Calculated properties

[PBEsol] NiPd3Pt4Bi8 in P-3m1, No. 164: unit-cell volume (Z = 1) = 351.8 Å³
[PBE] ferric arsenate in I-4, No. 82: unit cell volume = 227.0 Å³, number of formula units Z = 2
[r2SCAN] Ga3BPAs2Sb in P1, No. 1: volume of the conventional unit cell = 166.6 Å³, number of atoms in the cell = 8
[r2SCAN] TiMoAl4 in Amm2, No. 38: conventional cell volume (12 atoms) = 183.4 Å³